First-principles data

r²SCAN+rVV10 gives tetragonal LaOs2GeSi (space group P4/nmm, no. 129) a volume of the conventional unit cell (Z = 2) of 181.7 Å³ and a volume per atom of 18.17 Å³.

DFT-r2SCAN predicts that monoclinic Cs2BaAs2O6 (space group C2/m, no. 12) has a unit-cell volume (Z = 2) of 464.9 Å³.

r²SCAN+rVV10 gives Cu3I2Cl (space group Cc) a volume of the unit cell of 574.3 Å³ and a number of atoms in the cell of 24.

DFT-PBE gives cubic Li2Sn (space group Fm-3m, no. 225) a cell volume (Z = 4) of 282.1 Å³.

r²SCAN+SOC gives monoclinic YSc2In3S6 (space group C2/m, no. 12) a volume of the conventional unit cell of 568.1 Å³, a number of formula units Z of 2 and a volume per atom of 23.67 Å³.

DFT-r2SCAN predicts that monoclinic BeSiO3 (space group Cc, no. 9) has a volume of the conventional unit cell (Z = 4) of 210.6 Å³.

PET-OMAD-S (machine-learned potential) gives Pb3CdSnS5 (space group I4mm) a unit cell volume (20 atoms) of 485.7 Å³.

WC predicts that tetragonal ZrWN (space group P4/nmm, no. 129) has a unit-cell volume (6 atoms) of 85.56 Å³.

DFT-r2SCAN gives orthorhombic Ag3In (space group Pmmn, no. 59) a unit cell volume of 147.1 Å³ and a number of atoms in the cell of 8.

DFT-PBEsol gives Li2MgNb2O7 (space group I4/mmm) a unit cell volume (24 atoms) of 273.9 Å³.

PET-OMAD-S (machine-learned potential) predicts that Cs2GaCl5 (space group I4mm) has a unit cell volume (Z = 2) of 532.5 Å³ and a volume per atom of 33.28 Å³.

DFT-PBEsol predicts that orthorhombic KAlSTe (space group I2_12_12_1, no. 24) has a cell volume V (16 atoms) of 483.7 Å³.

PET-OMat-S (machine-learned potential) gives Ti8Fe3Ag (space group P4/mmm) a volume of the unit cell of 179.6 Å³ and a number of formula units Z of 1.

r²SCAN+U predicts that tetragonal Rb4AgPu3O12 (space group I4/m, no. 87) has a volume of the unit cell of 645.6 Å³ and a number of formula units Z of 2.

DFT-r2SCAN predicts that monoclinic EuTl3 (space group C2/m, no. 12) has a volume of the conventional unit cell of 474.6 Å³, a number of formula units Z of 4 and a volume per atom of 29.66 Å³.

r²SCAN+U gives triclinic Na2Ni7O14 (space group P-1, no. 2) a conventional cell volume of 536.8 Å³ and a number of formula units Z of 2.

r²SCAN+rVV10 predicts that K2ZnTe2 (space group Ibam) has a conventional cell volume of 697.0 Å³ and a number of atoms in the cell of 20.

DFT-r2SCAN gives α-manganese monoselenide a unit cell volume of 159.4 Å³ and a number of formula units Z of 4.

BEEF-vdW predicts that orthorhombic BAl3P3As (space group Pmm2, no. 25) has a volume of the conventional unit cell (8 atoms) of 152.5 Å³.

rev-vdW-DF2 gives PbTe2 (space group Pnnm) a volume of the unit cell of 241.5 Å³ and a number of formula units Z of 2.

r²SCAN+rVV10 predicts that tetragonal RbBF4 (rubidium fluoroborate) (space group I-4, no. 82) has a unit cell volume of 168.2 Å³ and a number of formula units Z of 2.

PET-OMat-S (machine-learned potential) predicts that tetragonal CoPdCu4Zn6 (space group I4/mmm, no. 139) has a unit cell volume of 314.3 Å³ and a number of atoms in the cell of 24.

HISS predicts that monoclinic PdPtZn10 (space group C2/m, no. 12) has a cell volume of 340.9 Å³ and a number of formula units Z of 2.

PET-OMAD-S (machine-learned potential) gives elpasolite Cs2LiLaI6 a unit cell volume of 1707 Å³, a number of atoms in the cell of 40 and a volume per atom of 42.67 Å³.

PBE+U gives orthorhombic CsVF4 (space group Pmmn, no. 59) a cell volume V (24 atoms) of 423.8 Å³ and a volume per atom of 17.66 Å³.

DFT-PBEsol predicts that Co2MoAl (space group Fm-3m) has a unit-cell volume (16 atoms) of 196.7 Å³.

DFT (LDA) predicts that chalcopyrite BeCN2 (space group I-42d, no. 122) has a unit cell volume of 95.45 Å³ and a number of formula units Z of 4.

MACE-MPA-0+D3(BJ) (machine-learned potential) gives orthorhombic ZnSiO3 (zinc metasilicate) (space group Amm2, no. 38) a volume of the conventional unit cell (Z = 2) of 132.2 Å³ and a volume per atom of 13.22 Å³.

r²SCAN+D4 gives tetragonal AlPBr4Cl4 (space group P-4m2, no. 115) a unit cell volume of 299.7 Å³, a number of formula units Z of 1 and a volume per atom of 29.97 Å³.

optB86b-vdW predicts that orthorhombic Pt3Zn2Ga (space group Pmmm, no. 47) has a cell volume V of 173.8 Å³ and a number of atoms in the cell of 12.

DFT-r2SCAN gives TiRhAs (space group Pnma) a cell volume (12 atoms) of 179.3 Å³.

DFT-PBEsol predicts that InAl4N2As3 (space group R3m) has a unit-cell volume (hexagonal axes) of 553.8 Å³ and a number of formula units Z of 3.